compound, space group, system, theory, remark, result
C6H12MgO14P2, P-1, electrons, HSE06 + spin-orbit coupling, -, 600 K Seebeck coefficient when doped to 1e+18 carriers per cubic centimeter -719 uV/K; 600 K Seebeck coefficient when doped to 1e+19 carriers per cubic centimeter -520 uV/K; 600 K Seebeck coefficient when doped to 1e+20 carriers per cubic centimeter -321 uV/K; 600 K Seebeck coefficient when doped to 1e+21 carriers per cubic centimeter -117 uV/K
BF4Rb, #62, conduction-band electrons, r2SCAN + spin-orbit coupling, -, 600 K Seebeck coefficient when doped to 1e+18 carriers per cubic centimeter -511 uV/K; 600 K Seebeck coefficient when doped to 1e+19 carriers per cubic centimeter -315 uV/K; 600 K Seebeck coefficient when doped to 1e+20 carriers per cubic centimeter -136 uV/K
Na3OS3V, #36, conduction-band electrons, r2SCAN + spin-orbit coupling, "The electrons are so heavy that they may hop rather than move in bands, which the calculation assumes", 600 K Seebeck coefficient when doped to 1e+18 carriers per cubic centimeter -786 uV/K; 600 K Seebeck coefficient when doped to 1e+19 carriers per cubic centimeter -588 uV/K; 600 K Seebeck coefficient when doped to 1e+20 carriers per cubic centimeter -390 uV/K; 600 K Seebeck coefficient when doped to 1e+21 carriers per cubic centimeter -190 uV/K
Ba2Ta2O7, C2/m, holes, HSE06 + spin-orbit coupling, -, 600 K Seebeck coefficient when doped to 1e+18 carriers per cubic centimeter 779 uV/K; 600 K Seebeck coefficient when doped to 1e+19 carriers per cubic centimeter 581 uV/K; 600 K Seebeck coefficient when doped to 1e+20 carriers per cubic centimeter 383 uV/K; 600 K Seebeck coefficient when doped to 1e+21 carriers per cubic centimeter 190 uV/K
Hg2ZnTe3, Cc, holes, HSE06 + spin-orbit coupling, -, 600 K Seebeck coefficient when doped to 1e+18 carriers per cubic centimeter 402 uV/K; 600 K Seebeck coefficient when doped to 1e+19 carriers per cubic centimeter 330 uV/K; 600 K Seebeck coefficient when doped to 1e+20 carriers per cubic centimeter 154 uV/K; 600 K Seebeck coefficient when doped to 1e+21 carriers per cubic centimeter 53 uV/K
Ba3CaO9Ta2, #164, hole carriers, HSE06 + spin-orbit coupling, -, 600 K Seebeck coefficient when doped to 1e+18 carriers per cubic centimeter 809 uV/K; 600 K Seebeck coefficient when doped to 1e+19 carriers per cubic centimeter 611 uV/K; 600 K Seebeck coefficient when doped to 1e+20 carriers per cubic centimeter 413 uV/K; 600 K Seebeck coefficient when doped to 1e+21 carriers per cubic centimeter 214 uV/K
AgSe2Y, #113, hole carriers, HSE06 + spin-orbit coupling, -, 600 K Seebeck coefficient when doped to 1e+18 carriers per cubic centimeter 503 uV/K; 600 K Seebeck coefficient when doped to 1e+19 carriers per cubic centimeter 307 uV/K; 600 K Seebeck coefficient when doped to 1e+20 carriers per cubic centimeter 134 uV/K; 600 K Seebeck coefficient when doped to 1e+21 carriers per cubic centimeter 87 uV/K
In4Te3, Pnnm, holes, r2SCAN + spin-orbit coupling, "The undoped crystal's own electrons and holes change the coefficient by 10 μV/K or more up to 10¹⁸ per cm³ at 600 K and up to 10¹⁹ at 900 K, and the second set's often at heavier doping and lower temperature too. Those values, of which some even have their sign reversed, hang on the gap, and on giving electrons and holes the same relaxation time. r2SCAN usually makes a gap too narrow. HSE06 gives these bands a gap of 0.44 eV", 600 K Seebeck coefficient when doped to 1e+18 carriers per cubic centimeter 187 uV/K; 600 K Seebeck coefficient when doped to 1e+19 carriers per cubic centimeter 237 uV/K; 600 K Seebeck coefficient when doped to 1e+20 carriers per cubic centimeter 113 uV/K; 600 K Seebeck coefficient when doped to 1e+21 carriers per cubic centimeter 43 uV/K
InAl3Te4, P63mc, electrons, r2SCAN + spin-orbit coupling, "The undoped crystal's own electrons and holes change the coefficient by 10 μV/K or more up to 10¹⁸ per cm³ at 900 K, and the second set's often at heavier doping and lower temperature too. Those values hang on the gap, and on giving electrons and holes the same relaxation time. r2SCAN usually makes a gap too narrow. HSE06 gives these bands a gap of 1.27 eV", 600 K Seebeck coefficient when doped to 1e+18 carriers per cubic centimeter -637 uV/K; 600 K Seebeck coefficient when doped to 1e+19 carriers per cubic centimeter -440 uV/K; 600 K Seebeck coefficient when doped to 1e+20 carriers per cubic centimeter -249 uV/K; 600 K Seebeck coefficient when doped to 1e+21 carriers per cubic centimeter -96 uV/K
CdZn4O5, I-4m2, electrons, r2SCAN + spin-orbit coupling, "The undoped crystal's own electrons and holes change the coefficient by 10 μV/K or more up to 10¹⁸ per cm³ at 900 K, and the second set's often at heavier doping and lower temperature too. Those values hang on the gap, and on giving electrons and holes the same relaxation time. r2SCAN usually makes a gap too narrow. HSE06 gives these bands a gap of 1.88 eV", 600 K Seebeck coefficient when doped to 1e+18 carriers per cubic centimeter -349 uV/K; 600 K Seebeck coefficient when doped to 1e+19 carriers per cubic centimeter -170 uV/K; 600 K Seebeck coefficient when doped to 1e+20 carriers per cubic centimeter -58 uV/K
B2F8Sr, #164, conduction-band electrons, HSE06 + spin-orbit coupling, -, 600 K Seebeck coefficient when doped to 1e+18 carriers per cubic centimeter -537 uV/K; 600 K Seebeck coefficient when doped to 1e+19 carriers per cubic centimeter -340 uV/K; 600 K Seebeck coefficient when doped to 1e+20 carriers per cubic centimeter -158 uV/K; 600 K Seebeck coefficient when doped to 1e+21 carriers per cubic centimeter -45 uV/K
Cu3S3Y, #162, hole carriers, HSE06 + spin-orbit coupling, -, 600 K Seebeck coefficient when doped to 1e+18 carriers per cubic centimeter 617 uV/K; 600 K Seebeck coefficient when doped to 1e+19 carriers per cubic centimeter 420 uV/K; 600 K Seebeck coefficient when doped to 1e+20 carriers per cubic centimeter 237 uV/K; 600 K Seebeck coefficient when doped to 1e+21 carriers per cubic centimeter 108 uV/K
BFKO4P, #9, conduction-band electrons, r2SCAN + spin-orbit coupling, -, 600 K Seebeck coefficient when doped to 1e+18 carriers per cubic centimeter -508 uV/K; 600 K Seebeck coefficient when doped to 1e+19 carriers per cubic centimeter -312 uV/K; 600 K Seebeck coefficient when doped to 1e+20 carriers per cubic centimeter -136 uV/K
Bi2Te3-type In2Te3, #166, hole carriers, r2SCAN + spin-orbit coupling, "The undoped crystal's own electrons and holes change the coefficient by 10 μV/K or more up to 10²¹ per cm³ at 300 K, up to 10²¹ at 600 K and up to 10²¹ at 900 K, and the second set's often at heavier doping and lower temperature too. Those values hang on the overlap, and on giving electrons and holes the same relaxation time. r2SCAN can close a real gap. HSE06 gives these bands no gap", 600 K Seebeck coefficient when doped to 1e+18 carriers per cubic centimeter 5 uV/K; 600 K Seebeck coefficient when doped to 1e+19 carriers per cubic centimeter 5 uV/K; 600 K Seebeck coefficient when doped to 1e+20 carriers per cubic centimeter 5 uV/K
ABW-type AlCsO4Si, -, hole carriers, r2SCAN + spin-orbit coupling, -, 600 K Seebeck coefficient when doped to 1e+18 carriers per cubic centimeter 804 uV/K; 600 K Seebeck coefficient when doped to 1e+19 carriers per cubic centimeter 605 uV/K; 600 K Seebeck coefficient when doped to 1e+20 carriers per cubic centimeter 407 uV/K; 600 K Seebeck coefficient when doped to 1e+21 carriers per cubic centimeter 209 uV/K
O3W, #62, hole carriers, HSE06 + spin-orbit coupling, -, 600 K Seebeck coefficient when doped to 1e+18 carriers per cubic centimeter 860 uV/K; 600 K Seebeck coefficient when doped to 1e+19 carriers per cubic centimeter 662 uV/K; 600 K Seebeck coefficient when doped to 1e+20 carriers per cubic centimeter 464 uV/K; 600 K Seebeck coefficient when doped to 1e+21 carriers per cubic centimeter 269 uV/K
SrSi(AsO4)2, C2/m, electrons, r2SCAN + spin-orbit coupling, -, 600 K Seebeck coefficient when doped to 1e+18 carriers per cubic centimeter -489 uV/K; 600 K Seebeck coefficient when doped to 1e+19 carriers per cubic centimeter -294 uV/K; 600 K Seebeck coefficient when doped to 1e+20 carriers per cubic centimeter -121 uV/K
BiMg2O6Y, #146, conduction-band electrons, r2SCAN + spin-orbit coupling, -, 600 K Seebeck coefficient when doped to 1e+18 carriers per cubic centimeter -514 uV/K; 600 K Seebeck coefficient when doped to 1e+19 carriers per cubic centimeter -318 uV/K; 600 K Seebeck coefficient when doped to 1e+20 carriers per cubic centimeter -142 uV/K; 600 K Seebeck coefficient when doped to 1e+21 carriers per cubic centimeter -36 uV/K
hexagonal Na3P, -, conduction-band electrons, r2SCAN + spin-orbit coupling, -, 600 K Seebeck coefficient when doped to 1e+18 carriers per cubic centimeter -341 uV/K; 600 K Seebeck coefficient when doped to 1e+19 carriers per cubic centimeter -161 uV/K; 600 K Seebeck coefficient when doped to 1e+20 carriers per cubic centimeter -53 uV/K
BrIn5S5, #31, conduction-band electrons, HSE06 + spin-orbit coupling, -, 600 K Seebeck coefficient when doped to 1e+18 carriers per cubic centimeter -596 uV/K; 600 K Seebeck coefficient when doped to 1e+19 carriers per cubic centimeter -398 uV/K; 600 K Seebeck coefficient when doped to 1e+20 carriers per cubic centimeter -204 uV/K; 600 K Seebeck coefficient when doped to 1e+21 carriers per cubic centimeter -46 uV/K
LiS2Sc, #166, conduction-band electrons, r2SCAN + spin-orbit coupling, -, 600 K Seebeck coefficient when doped to 1e+18 carriers per cubic centimeter -647 uV/K; 600 K Seebeck coefficient when doped to 1e+19 carriers per cubic centimeter -449 uV/K; 600 K Seebeck coefficient when doped to 1e+20 carriers per cubic centimeter -256 uV/K; 600 K Seebeck coefficient when doped to 1e+21 carriers per cubic centimeter -96 uV/K
HfMgN2, #141, hole carriers, HSE06 + spin-orbit coupling, -, 600 K Seebeck coefficient when doped to 1e+18 carriers per cubic centimeter 577 uV/K; 600 K Seebeck coefficient when doped to 1e+19 carriers per cubic centimeter 380 uV/K; 600 K Seebeck coefficient when doped to 1e+20 carriers per cubic centimeter 198 uV/K; 600 K Seebeck coefficient when doped to 1e+21 carriers per cubic centimeter 85 uV/K
AlLa2N3, #15, hole carriers, HSE06 + spin-orbit coupling, -, 600 K Seebeck coefficient when doped to 1e+18 carriers per cubic centimeter 714 uV/K; 600 K Seebeck coefficient when doped to 1e+19 carriers per cubic centimeter 516 uV/K; 600 K Seebeck coefficient when doped to 1e+20 carriers per cubic centimeter 320 uV/K; 600 K Seebeck coefficient when doped to 1e+21 carriers per cubic centimeter 143 uV/K
AuBr4Rb, #14, conduction-band electrons, HSE06 + spin-orbit coupling, -, 600 K Seebeck coefficient when doped to 1e+18 carriers per cubic centimeter -745 uV/K; 600 K Seebeck coefficient when doped to 1e+19 carriers per cubic centimeter -547 uV/K; 600 K Seebeck coefficient when doped to 1e+20 carriers per cubic centimeter -348 uV/K; 600 K Seebeck coefficient when doped to 1e+21 carriers per cubic centimeter -144 uV/K